First-principles data

1. La2Pd2In in #65: DFT (r2SCAN) average Bader charge of La 1.44 e, average Bader charge of Pd -1.08 e, average Bader charge of In -0.72 e
2. BaAg2Ga2 in #139: DFT (PBEsol) DOS within ~0.2 eV of E_F 0.590 states/eV per atom, VRH shear modulus G 20.52 GPa, E_Hill 55.24 GPa, elastic constant C11 108.9 GPa, elastic constant C12 19.73 GPa, elastic constant C13 49.11 GPa
3. ordered Cd0.2Zn0.8S0.4Se0.6 in #160, +2.4% (0001) biaxial strain: hybrid DFT (HSE06) strain along the (0001) plane normal -1.663 %
4. rock-salt ThC in Fm-3m: DFT (r2SCAN) V/N 19.3 Å^3/atom
5. Au2Ga3 in #164: DFT (r2SCAN) imaginary part of the interband dielectric function at 3 eV 7.1, imaginary part of the interband dielectric function at 5 eV 3.3
6. Eu2ZnNiO6 in P21/c: r²SCAN+U calculated smallest valence-to-conduction band separation at the same k-point 0.43 eV
7. W2SO5 in #99, +1.5% (110) biaxial strain: r²SCAN+rVV10 (remark: doubtful: it relaxed to a cell whose proportions differ from the given one's by over 8%) calculated lowest direct band-gap energy E_dir 0.951 eV
8. CsKTcI6 in #149: r²SCAN+rVV10 effective hole mass parallel to the ab plane 40 m_e, effective hole mass along the crystallographic c axis 17 m_e
9. ZnSnAsP in I212121: HSE06 + SOC S (undoped, τ ∝ 1/DOS, 600 K) -944 μV K⁻¹, S (undoped, τ ∝ 1/DOS, 900 K) -625 μV K⁻¹
10. TaW3 in #71, (010)-oriented surface, film thickness 6.7 Å: DFT (PBEsol) surface energy γ 3.53 J/m^2
11. Zr2N in I41/amd: HSE12s calculated bandgap energy 0.00 eV
12. TiPtNi2Ge2 in P4mm: DFT (PBEsol) elastic constant C33 290.9 GPa, elastic constant C44 20.45 GPa, VRH Poisson's ratio 0.408, polycrystalline P-wave velocity 4.729 km s⁻¹, polycrystalline transverse sound velocity 1.864 km s⁻¹, elastic Debye temperature θ_D 263.5 K
13. SnSi4O9 in #5: DFT (PBEsol) (remark: without LO-TO splitting) maximum zone-center phonon frequency (no LO-TO splitting) 1067 cm⁻¹
14. CoSi2 on 6H-SiC(000-1): r²SCAN with HSE06 band edges (remark: this method failed its lab check) n-type Schottky barrier 1.12 eV, p-type Schottky barrier 1.79 eV [experiment: CoSi2 on SiC (6H): Schottky barrier for electrons = 0.96 eV (n-type, annealed at 500-900 C, I-V), Schottky barrier for holes = 1.41 eV (p-type, annealed at 500-900 C, I-V)]
15. Ta2Se–ML MoSSe (S side down) interface: r²SCAN+rVV10 with HSE06 band edges (remark: this method failed a lab check: a barrier's change between two contacts, against spectra) n-type Schottky barrier 0.145 eV, p-type Schottky barrier 1.80 eV
16. L12 PtCu3: RPBE lattice parameter a 3.763 Å [experiment: a = 3.717 Å (cubic)]
17. Y2ZnNiO6 in R-3: r²SCAN+U density-of-states mass of conduction electrons 5.6 m_e, electron effective density of states (Nc) at 300 K 3.3e+20 per cm³, energy offset of the second conduction band from the first 0.68 eV, hole effective mass 1.8 m_e, hole density-of-states effective mass 5.6 m_e, VB effective density of states at 300 K 3.4e+20 per cm³
18. VFe14Al in #65: DFT (r2SCAN) number of electrons in occupied 3d states per V atom 3.9, occupied V 3d band center relative to the Fermi level -2.58 eV, number of electrons in occupied 3d states per Fe atom 6.8, occupied Fe 3d band center relative to the Fermi level -2.45 eV, number of electrons in occupied 3p states per Al atom 2.8, occupied Al 3p band center relative to the Fermi level -3.77 eV
19. Ca3ZnON2 in P4/mmm: r²SCAN + SOC (remark: The undoped crystal's own electrons and holes change the coefficient by 10 μV/K or more up to 10¹⁹ per cm³ at 900 K, and the second set's often at heavier doping and lower temperature too. Those values hang on the gap, and on giving electrons and holes the same relaxation time. r2SCAN usually makes a gap too narrow. HSE06 gives these bands a gap of 1.47 eV) intrinsic carrier density at 600 K 6.3e+16 per cm³, intrinsic carrier density at 900 K 1.7e+18 per cm³
20. Ca3Zn4Si2 in C2/m: DFT (r2SCAN) g(E_F) 0.30 per eV per atom
21. FePdNi3 in Cmcm: PET-OMat-S (machine-learned potential) (remark: without LO-TO splitting) maximum zone-center phonon frequency (no LO-TO splitting) 261 cm⁻¹
22. CuSiO3 in #51, +3% [010] uniaxial strain, lateral dimensions fixed: HSE06+D3(BJ) (remark: not the ground state) lowest ω_opt(Γ) (< 0 if imaginary) 38.72 cm⁻¹
23. orthorhombic ZnSiN2 in #33, Zn vacancy: r²SCAN with HSE06 band edges (remark: further charges may be stable) (1−/2−) charge transition level above the VBM 1.79 eV, (1−/2−) charge transition level below the CBM 3.07 eV
24. rock-salt NaCl in Fm-3m: DFT (r2SCAN) bulk elastic modulus 29 GPa [experiment: bulk modulus = 24 GPa (NaCl structure, 298 K, adiabatic)]
25. SnO2(100) on a Ge(110) substrate: r²SCAN+rVV10 with HSE06 band edges valence band offset ΔE_v (positive if lower in Ge) -3.31 eV, conduction band offset ΔE_c (positive if lower in Ge) -1.13 eV
26. Cu2O(SeO3) in P213: DFT (r2SCAN) enthalpy of formation -0.78 eV per atom
27. Y3CuGeSe7 in #173: HSE06 + SOC S (undoped, τ ∝ 1/DOS, 900 K) -557 μV K⁻¹
28. BaMgAsF in #129: DFT (r2SCAN) Ba RMS displacement per axis at 298 K 0.100 Å, Mg RMS displacement per axis at 298 K 0.097 Å, As RMS displacement per axis at 298 K 0.092 Å, F RMS displacement per axis at 298 K 0.114 Å
29. Ba2CoGa in R3m, +1% uniaxial strain along [11-20]: PET-OMat-S (machine-learned potential) E_strain 0.227 meV atom⁻¹, longitudinal stress in uniaxial tension (+) or compression (−) 0.200 GPa
30. amorphous cobalt-hafnium-silicon (70 at.% Co, 15 at.% Hf and 15 at.% Si): DFT (r2SCAN) (remark: a learned potential made the glass) harmonic lattice specific heat C_V at 500 K 0.334 J/g·K, harmonic lattice specific heat C_V at 600 K 0.337 J/g·K
31. Hf2FePtBi2 in #122, 57Fe Mössbauer spectrum: DFT (r2SCAN) iron isomer shift referenced to α-Fe foil 0.26 mm/s, ΔE_Q(Fe) 0.07 mm/s, principal EFG component V_zz at the Fe site 0.40 ×10²¹ V/m², electric field gradient asymmetry η at the iron nucleus 0.00
32. YF3 in #63: DFT (r2SCAN) Fröhlich polaron constant α of conduction electrons 5.38, electron polaron binding energy 346 meV, average energy of the polar longitudinal-optic modes 59 meV